Calculated properties

[r2SCAN meta-GGA] ZnHfMoO6 (P312): net magnetisation = 0.00 μB per formula unit
[DFT (PBEsol)] Co1 Ni2 Si2 (I4/mmm, tetragonal): net magnetisation = 0.45 μB per formula unit
[HSE06 hybrid DFT] In1 S2 Sc1 (R-3m, rhombohedral): net magnetisation = 0.00 μB per formula unit
[r2SCAN+rVV10] Ba2GeI6 (P31m): net magnetisation = 0.00 μB per formula unit
[r2SCAN meta-GGA] Ag2 Al1 Ga1 O4 (P2/m, monoclinic): net magnetisation = 0.00 μB per formula unit
[r2SCAN meta-GGA] B2 NiSi (Pm-3m): net magnetisation = 0.00 μB per formula unit
[HSE06+D3] Pt2 S6 Zr1 (P-31m, trigonal): net magnetisation = 0.00 μB per formula unit
[DFT (PBEsol)] Co2 Fe2 Ni1 (R3m, rhombohedral) (remark: another spin order may be lower): net magnetisation = 8.67 μB per formula unit
[DFT (PBEsol)] Cr1 Fe3 Ta4 (P4/mmm, tetragonal): net magnetisation = 1.86 μB per formula unit
[r2SCAN meta-GGA] As4 K2 Mn5 (P-4m2, tetragonal): net magnetisation = 5.00 μB per formula unit
[r2SCAN+rVV10] Sb2SiS6 (P-4): net magnetisation = 0.00 μB per formula unit
[DFT (PBE)] CuZnO2 (P-4m2): net magnetisation = 0.88 μB per formula unit
[DFT (PBEsol)] Mn1 Ni1 O2 (Cmmm, orthorhombic) (remark: another spin order may be lower): net magnetisation = 4.40 μB per formula unit
[r2SCAN meta-GGA] HfMnAl (Amm2): net magnetisation = 1.00 μB per formula unit
[r2SCAN meta-GGA] Eu1 I1 Na2 O6 (P21/c, monoclinic): net magnetisation = 6.0 μB per formula unit
[r2SCAN+rVV10] MnP-type FeAs (Pnma, orthorhombic): net magnetisation = 0.00 μB per formula unit
[r2SCAN+U] O3-NaTiO2 (R-3m): net magnetisation = 0.00 μB per formula unit
[r2SCAN meta-GGA] Ge2 Mg1 Sc1 (Cmcm, orthorhombic): net magnetisation = 0.00 μB per formula unit
[vdW-DF2] Th3P4-type Nd3Te4 (remark: 4f moments left out): net magnetisation = 0.00 μB per formula unit
[r2SCAN meta-GGA] Cd3BeTe4 (I-42m): net magnetisation = 0.00 μB per formula unit
[r2SCAN meta-GGA] NiHg2In2 (Pn-3m): net magnetisation = 0.00 μB per formula unit
[r2SCAN+rVV10] Ag2 Cd1 Si1 Te4 (I-42m, tetragonal): net magnetisation = 0.00 μB per formula unit
[r2SCAN meta-GGA] GdNi (Cmcm): net magnetisation = 7.45 μB per formula unit
[vdW-DF-cx] Ag1 Co4 Ni1 (Amm2, orthorhombic) (remark: another spin order may be lower): net magnetisation = 7.16 μB per formula unit
[r2SCAN meta-GGA] B2 Mg2 Rh5 Si1 (P4/mbm, tetragonal): net magnetisation = 0.00 μB per formula unit
[r2SCAN meta-GGA] In1 Te2 Y1 (R-3m, rhombohedral): net magnetisation = 0.00 μB per formula unit
[r2SCAN+D3] berthierite (FeSb2S4) (remark: D3 may have made this false; in its own antiferromagnetic order): net magnetisation = 0.00 μB per formula unit
[PBEsol+SOC] Co1 Ni1 Ta1 (I4mm, tetragonal): net magnetisation = 0.30 μB per formula unit
[r2SCAN meta-GGA] Y4Pd2InGe4 (C2/m): net magnetisation = 0.00 μB per formula unit
[r2SCAN+U] F1 O2 V1 (Cmcm, orthorhombic): net magnetisation = 0.00 μB per formula unit
[vdW-DF2] TlCr5Se8 (C2/m): net magnetisation = 15.00 μB per formula unit
[HSE06 hybrid DFT] Al1 As1 O4 (I41md, tetragonal): net magnetisation = 0.00 μB per formula unit